Calculated properties

1. Zr3PtCu2Al3 (P-62m): r2SCAN nearest-neighbour Cu–Al distance 2.52 Å, nearest-neighbour Pt–Al distance 2.61 Å, nearest-neighbour Zr–Pt distance 2.78 Å
2. C12H22Cl2CoN2O12 (P-1): r²SCAN+U+rVV10 hull distance 154 meV per atom, density ρ 1.73 g/cm3
3. tetragonal thallium copper manganese sulfide TlCuMnS2 (I-4m2, No. 119): r2SCAN net spin moment 0.00 μ_B/atom
4. CdNa$_{3}$Rb$_{3}$Br$_{8}$ (R$\bar{3}$m): r²SCAN+rVV10 absolute value of the nuclear quadrupole coupling constant of sodium 0.646 MHz, highest nuclear quadrupole resonance frequency of sodium 0.325 MHz, EFG V$_{zz}$ (Cd) 1.20 ×10²¹ V/m², η$_{Q}$(Cd) 0.00
5. ThGeTe (I4/mmm), electrons: HSE06 with spin–orbit coupling maximum power factor divided by relaxation time at 300 K 60 ×10¹⁰ W/(m K² s), maximum power factor divided by relaxation time at 600 K 89 ×10¹⁰ W/(m K² s)
6. AlGaBeTe$_{4}$ (I$\bar{4}$), neutral gallium-on-aluminum antisite defect, calculated in a cell of 35 atoms: r2SCAN mean radial displacement of the defect's first coordination shell (positive outward) 0.007 Å, maximum displacement of a host atom from its unrelaxed position 0.015 Å
7. cubic Cu6TaNbSe8 (F-43m), Mg-for-Cu substitution (Mg_Cu), in the growth that favours it most: r²SCAN with HSE06 band edges (remark: further charges may be stable) formation energy E$_{f}$ of the defect with charge +1 for a Fermi level at the top of the valence band 0.33 eV, formation energy E$_{f}$ of the defect with charge 0 for a Fermi level at the top of the valence band 1.75 eV, formation energy E$_{f}$ of the defect with charge -1 for a Fermi level at the top of the valence band 4.67 eV
8. RuCoAl2 (Cmmm): HSE06 computed VBM–CBM gap 0.00 eV
9. C$_{14}$H$_{12}$Cl$_{4}$Sn (C2/c): r²SCAN+rVV10 EFG V$_{zz}$ (Sn) -38.6 ×10²¹ V/m², η$_{Q}$(Sn) 0.32
10. Mo$_{6}$FeSe$_{8}$ (P1): r2SCAN electron effective mass 3.00 mₑ
11. InMn$_{2}$Hf$_{3}$ (P4/mmm): r2SCAN density of states at the Fermi energy including spin-orbit interaction 0.33 per eV per atom
12. a-Hf$_{0.66}$Nb$_{0.34}$O$_{2.17}$: r²SCAN+rVV10 (remark: a learned potential made the glass; this method failed its lab check; its conductivities tend to be low) k$_{AF}$ (T = 300 K) 0.797 W m⁻¹ K⁻¹, D$_{th}$ at 300 K 0.333 mm²/s
13. Au$_{3}$Ge (Pmmn): r2SCAN density ρ 14.8 g/cm3
14. InNi$_{7}$As$_{2}$ (I4/mmm): r2SCAN elastic shear modulus 53 GPa, Young's modulus 144 GPa
15. NiMn$_{2}$Cr (Fm$\bar{3}$m), +2.4% biaxial strain parallel to (001): r2SCAN electronic density of states near the Fermi level (within about 0.2 eV) 0.452 states/eV per atom, mean magnitude of the group velocity on the Fermi surface 2.047 10⁵ m/s, DOS spin polarization near E$_{F}$ 77.13 %, maximum spin magnetic moment on a single atom 3.907 μ_B, strain energy E$_{s}$ 0.001 meV per atom, mean in-plane stress (negative in compression) 0.029 GPa
16. ZnCaP (C2/m): r²SCAN with spin–orbit coupling spin splitting of the valence band 0.00 meV, valence-band spin-splitting constant 0.00 eV Å, SOC-induced conduction-band spin splitting 0.00 meV, linear spin-splitting coefficient of the conduction band 0.00 eV Å
17. β-InSe (P6$_{3}$/mmc), holes: r²SCAN with spin–orbit coupling (remark: The undoped crystal's own electrons and holes change the coefficient by 10 μV/K or more up to 10¹⁸ per cm³ at 900 K, and the second set's often at heavier doping and lower temperature too. Those values hang on the gap, and on giving electrons and holes the same relaxation time. r2SCAN usually makes a gap too narrow. HSE06 gives these bands a gap of 1.18 eV) Seebeck coefficient (1e+18 cm⁻³ doping, 600 K) 517 μV K⁻¹, Seebeck coefficient (1e+19 cm⁻³ doping, 600 K) 321 μV K⁻¹, Seebeck coefficient (1e+20 cm⁻³ doping, 600 K) 140 μV K⁻¹
18. Cs2ZnO2 (P21/c): r2SCAN electron effective mass along an axis tilted 17 degrees from [10$\bar{1}$] 0.38 mₑ, effective electron mass in the b direction 0.43 mₑ, electron effective mass along an axis tilted 14 degrees from [101] 0.45 mₑ
19. MnCa$_{2}$N$_{3}$ (P$\bar{1}$), for T = 600 K: r2SCAN phonon frequency below which 50% of the heat is carried 87 cm^-1, phonon frequency below which 90% of the heat is carried 290 cm^-1
20. NiPd6Pt (P4/mmm): r2SCAN interband part of Im ε(ω) at a photon energy of 3 eV 9.9, interband part of Im ε(ω) at a photon energy of 5 eV 4.8
21. Sc4CoPt2 (R-3m): r2SCAN plasma frequency ω$_{p}$ 3.61 eV, rms Fermi velocity ⟨v_F²⟩^(1/2) 4.75 ×10⁵ m/s, product of resistivity and mean free path 18.5 ×10⁻¹⁶ Ω m², lowest plasma frequency ω$_{p}$ 3.51 eV, maximum plasma frequency 3.66 eV, resistivity scaling figure of merit ρλ for the best axis 17.8 ×10⁻¹⁶ Ω m²
22. ZnPdCa (P$\bar{6}$2m): r2SCAN interband part of Im ε(ω) at a photon energy of 0.5 eV 70, interband part of Im ε(ω) at a photon energy of 0.75 eV 53, interband part of Im ε(ω) at a photon energy of 1 eV 37, interband part of Im ε(ω) at a photon energy of 1.25 eV 40, interband part of Im ε(ω) at a photon energy of 1.5 eV 24, interband part of Im ε(ω) at a photon energy of 2 eV 9.4
23. Cd8Al (I4/mmm): r2SCAN (remark: without LO-TO splitting) highest phonon wavenumber at q = 0 (without LO–TO splitting) 153 cm^-1
24. double perovskite NbDySr$_{2}$O$_{6}$, magnesium incorporated on the dysprosium sublattice, optimal growth conditions for forming the defect: r²SCAN with HSE06 band edges defect formation enthalpy with the Fermi energy at midgap -0.02 eV
25. C$_{8}$H$_{10}$Cl$_{2}$MnN$_{4}$O$_{2}$ (C2/c), (100)-oriented surface, H termination above C, from the bulk band edges: HSE06 surface IP 5.41 eV
26. TiPuCaO$_{6}$ (P$\bar{3}$1c): r2SCAN formation energy -3.04 eV/atom
27. Cu$_{2}$Y (P6/mmm): r2SCAN density ρ 6.57 g/cm3, formation energy with respect to competing phases 9 meV per atom, cohesive energy E$_{c}$ 4.21 eV/atom, density of states at the Fermi level 0.51 per eV per atom
28. ZnTi2Te4 (Cm): PBEsol+DMFT at 600 K with a fixed double counting, paramagnetic computed paramagnetic-phase band gap from dynamical mean-field theory 0.0 eV, m*/m$_{band}$ (DMFT) 1.72, DMFT electronic specific heat coefficient per formula unit 33.8 mJ/(mol K²), largest instantaneous local magnetic moment along one axis from DMFT 1.71 μ_B, max. long-lived local moment m$_{z}$ (DMFT, PM phase) 0.66 μ_B
29. NbPdPt (Cmcm): r2SCAN interband part of Im ε(ω) at a photon energy of 3 eV 24, interband part of Im ε(ω) at a photon energy of 5 eV 11
30. stannite InZn$_{2}$CuS$_{4}$: r2SCAN density ρ 4.46 g/cm3, formation energy with respect to competing phases 5 meV per atom, cohesive energy E$_{c}$ 3.44 eV/atom
31. VMgCs$_{2}$F$_{6}$ (Fm$\bar{3}$m): r²SCAN+U electron density-of-states effective mass 3.3 mₑ, effective density of states in the conduction band at 300 K 1.5e+20 cm^-3, ΔE to next CB (same spin) 0.27 eV, exchange splitting between the conduction band minima of the two spin channels 0.78 eV, m$_{h}$* 21 mₑ, valence-band density-of-states effective mass 27 mₑ
32. Pt$_{2}$Co$_{3}$Si$_{5}$ (P4/mmm): PET-OMat-S (machine-learned potential) (remark: without LO-TO splitting) highest phonon wavenumber at q = 0 (without LO–TO splitting) 376 cm^-1